DFT results

HSE06 predicts that Hf$_3$O$_8$Pb (space group No. 115) has a computed minimum vertical gap between the valence and conduction bands of 3.41 eV, a mass density of 8.33 g/cm3 and an E$_{hull}$ (compound itself excluded from the hull) of 33 meV atom⁻¹.
HSE06 gives SrYCr2O8 (space group F222) a computed electronic band gap of 1.48 eV.
SCAN predicts that AlNaSe$_2$SnTe$_2$ (space group No. 5) has an enthalpy of mixing ΔH$_{mix}$ from the I-4 end members NaAlSnSe$_4$ and NaAlSnTe$_4$ of -0.994 meV atom⁻¹.
r2SCAN+rVV10 gives WB(001)/CaMg$_2$As$_2$(0001) (remark: this method failed a lab check: work of separation) a W$_{sep}$ of 1.29 J m⁻².
r2SCAN gives CaF$_6$LiRu (space group No. 163) a distance between the nearest ruthenium and fluorine atoms of 2.00 Å, a distance between the nearest lithium and fluorine atoms of 2.03 Å and a distance between the nearest calcium and fluorine atoms of 2.27 Å.
AM05 predicts that La6BiSe12 (space group R-3) has a N(E) within ~0.4 eV of E$_F$ of 0.387 states/eV per atom.
r2SCAN gives Mg$_3$N$_4$SrTi (space group No. 8) (at 600 kelvin) a phononic part of the thermal conductivity of 4.4 W/m-K, a κ$_{lat}$ without phonon-isotope scattering of 4.5 W/m-K, a phonon thermal conductivity for a grain size of 100 nm of 3.6 W/m-K, a lattice contribution to the thermal diffusivity of 1.5 mm²/s, a ρc_v of 2.85 MJ/(m³ K) and an anharmonic phonon line width in % of frequency (heat-capacity-weighted average) of 2.6.
r2SCAN with HSE06's shift predicts that a-Zr–Hf–La–O–N (21.4 at.% Zr, 11.1 at.% Hf, 4.4 at.% La, 46.1 at.% O and 17 at.% N) (remark: a learned potential made the glass) has a computed Tauc gap of 3.455 eV and a refractive index (633 nm) of 2.365.
r2SCAN gives Ga$_4$Y$_3$ (space group No. 63) a maximum ρλ over the transport axes of 46.0 ×10⁻¹⁶ Ω m².
r2SCAN gives Bi2ZrF11 (space group Ibam) a magnetic moment of 0.00 μ_B/atom.
r2SCAN + spin-orbit coupling gives Fe4NiRh5 (space group P4/mmm) a total spin magnetisation (μ₀M_spin) of 1.71 T.
SevenNet-l3i5 (machine-learned potential) predicts that a neutral Ni-on-Ge antisite in LaNiGeN (space group P4/nmm) (32-atom cell, from the pure elements) has an energy of formation of 1.61 eV.
r2SCAN gives Be$_2$CuGaSe$_4$ (space group No. 121) (remark: without LO-TO splitting) a highest Γ-point phonon frequency of 508 cm-1.
r2SCAN with HSE06 band edges gives Na$_3$O$_3$Sb (space group No. 217) (remark: only lower bounds) a Fermi-level limit for hole doping measured upward from the top of the valence band of 0.30 eV and an n-type Fermi-level limit below the conduction band edge of 0.35 eV.
r2SCAN+rVV10 gives Ag$_2$I$_4$KLi (space group No. 23) a ΔE(VB1–VB2) of 1.13 eV.
r2SCAN gives a (010)-oriented surface of Ag$_2$BS$_4$Sb (space group No. 31) (outermost layer 2 Ag, subsurface 2 S, from the bulk band edges) a surface ionization energy of 5.54 eV.
HSE06 predicts that K$_2$NpPu$_2$S$_6$ (space group No. 12) has a computed electronic band gap of 1.91 eV.
r2SCAN+U predicts that Mg$_2$MnO$_8$P$_2$ (space group No. 14) (at 600 kelvin) has a force from third-order IFCs as % of that from second-order IFCs at classical thermal displacements of 19, a percentage share of four-phonon interactions in the scattering of heat-conducting phonons of 16 and a coherence contribution to lattice thermal conductivity in percent of 21.
the RPA on the volume (on r2SCAN's orbitals) gives YB$_6$ (yttrium hexaboride) (space group No. 221) a RPA equilibrium volume of 9.74 Å^3/atom.
r2SCAN gives a (101)-oriented surface of CoGa$_2$Mn (space group No. 123) a surface energy of 1.60 J m⁻².
r2SCAN predicts that Mg4Pd3As (space group R-3m) has a main component V$_{zz}$ of the EFG tensor at As of 2.79 ×10²¹ V/m², an As-site field-gradient asymmetry parameter of 0.00, an As quadrupolar coupling magnitude of 21.0 MHz and a max. NQR freq. (As) of 10.5 MHz.
r2SCAN gives RbLiZnF6 (space group P312) (+1.5% uniaxial strain along [0001]) (remark: doubtful: the average over energy may be far from the value at the Fermi level itself, and can even change the other way) a N(E) within ~0.2 eV of E$_F$ of 1.140 states/eV per atom.
r2SCAN+rVV10 gives a-W–Pb–Te–O (13.2 at.% W, 11.8 at.% Pb, 7.9 at.% Te and 67.1 at.% O) (remark: a learned potential made the glass) a harmonic specific heat at 100 K of 0.150 J/g·K, a harmonic specific heat at 150 K of 0.198 J/g·K, a harmonic specific heat at 200 K of 0.232 J/g·K, a harmonic specific heat at 250 K of 0.258 J/g·K, a harmonic specific heat at 300 K of 0.277 J/g·K and a harmonic specific heat at 400 K of 0.304 J/g·K.
r2SCAN predicts that LaAuSi (space group P63/mmc) has a La 5d electron count per atom (filled states) of 2.0, a lanthanum 5d band centre (filled states only, Fermi level at zero) of -2.73 eV, a La 4f electron count per atom (filled states) of 0.2, a lanthanum 4f band centre (filled states only, Fermi level at zero) of -1.98 eV, an Au 5d electron count per atom (filled states) of 9.5 and a gold 5d band centre (filled states only, Fermi level at zero) of -5.40 eV.
LDA gives AgBaBiSr (space group No. 216) a formation enthalpy of -0.65 eV/atom.
PBEsol gives O$_8$PSbSrZr (space group No. 8) an average electron effective mass of 0.83 m0.
HSE06 predicts that the complex formed by a F atom occupying an O lattice site and a Sc-site vacancy ($\mathrm{F_{O}}$–$\mathrm{V_{Sc}}$) in cubic scandium sesquioxide has a magnetic moment (q = -2) of 0 μB.
r2SCAN+rVV10 with HSE06 band edges gives the YF$_3$(010)/Sb$_2$S$_3$(100) interface a valence band offset E$_v$(film) − E$_v$(substrate) of -4.49 eV and a conduction band offset E$_c$(film) − E$_c$(substrate) of 4.04 eV.
HSE06 + spin-orbit coupling predicts that IrNbSi (space group No. 62) has a ratio of electrical conductivity to relaxation time at 300 K without doping of 61 ×10¹⁸ per Ω m s, a ratio of electrical conductivity to relaxation time at 600 K without doping of 63 ×10¹⁸ per Ω m s and a ratio of electrical conductivity to relaxation time at 900 K without doping of 64 ×10¹⁸ per Ω m s.
r2SCAN gives L10 CoNi a Ni quadrupolar coupling magnitude of 3.46 MHz and a max. NQR freq. (Ni) of 1.73 MHz.
r2SCAN+rVV10 predicts that CsVPS5 (space group P-1) has a Cs 5p electron count per atom (filled states) of 6.0, an occupied Cs 5p band centre relative to the VBM of -8.04 eV, a V 3d electron count per atom (filled states) of 3.7, an occupied V 3d band centre relative to the VBM of -2.64 eV, a P 3p electron count per atom (filled states) of 2.8 and a S 3p electron count per atom (filled states) of 4.6.
r2SCAN gives the Pt 4f core level of MnP-type platinum monosilicide (reference: platinum, in space group 225) a BE relative to E$_F$ of 73.08 eV, a BE shift of 2.01 eV, an initial-state core-level shift of 1.33 eV and a screening contribution to the core-level shift of 0.69 eV.